Computed values

According to RPA@r2SCAN, tetragonal GeAs has a formation enthalpy of 0.1 eV per atom. According to OFR2, orthorhombic Ag₂ZnAlTe₄ (Ama2) (remark: doubtful: it includes the strain energy of another functional's geometry) has a formation enthalpy of -0.3 eV per atom. According to OFR2, Al3B5N5As3 (P3m1) (remark: doubtful: it includes the strain energy of another functional's geometry) has a formation enthalpy of -0.1 eV per atom. At the DFT-PBEsol level, orthorhombic Ca₃MnCuO₅ (Imm2) shows a formation enthalpy of -2.3 eV per atom.